{"formula": "ZnVSF5", "sg": "P-1", "xc": "r²SCAN+U", "isochoric specific heat at 298 K [J/(g K)]": 0.687}
{"formula": "Cu2V2O7", "sg": "P-1", "xc": "r²SCAN", "isochoric specific heat at 298 K [J/(g K)]": 0.594}
{"formula": "Ca3MgO4", "sg": "Cmmm", "xc": "r²SCAN", "isochoric specific heat at 298 K [J/(g K)]": 0.790}
{"formula": "RbCON4H", "sg": "P-1", "xc": "r²SCAN", "isochoric specific heat at 298 K [J/(g K)]": 0.602}
{"formula": "Al2SbP", "sg": "P-4m2", "xc": "r²SCAN+rVV10", "isochoric specific heat at 298 K [J/(g K)]": 0.420}
{"formula": "Co(NH3)2Cl2", "sg": "C2/m", "xc": "r²SCAN+U+rVV10", "isochoric specific heat at 298 K [J/(g K)]": 0.912}
{"formula": "Rb6Sn5I6F10", "sg": "C2/m", "xc": "r²SCAN+rVV10", "isochoric specific heat at 298 K [J/(g K)]": 0.309}
{"formula": "zinc blödite (Na2Zn(SO4)2·4H2O)", "xc": "r²SCAN", "isochoric specific heat at 298 K [J/(g K)]": 0.930}
{"formula": "Zn3BeSe4", "sg": "P-43m", "xc": "r²SCAN", "isochoric specific heat at 298 K [J/(g K)]": 0.351}
{"formula": "NaLi3GeO4", "sg": "I41/a", "xc": "r²SCAN", "isochoric specific heat at 298 K [J/(g K)]": 0.917}